* FeZn2 (I41/amd), (001) surface, 5.4 Å film: PBEsol+DMFT γel 80.73 mJ/(mol K²)
* Ti6Mn4CoPd (I4/mmm): PBEsol+DMFT γel 27.26 mJ/(mol K²)
* tetragonal Co4AuGa5 (P4/mmm): PBEsol+DMFT γel 26.28 mJ/(mol K²)
* hexagonal CaLaPt2Ni6B2 (P6/mmm), +1% isotropic strain within the (0001) plane: PBEsol+DMFT γel 11.12 mJ/(mol K²)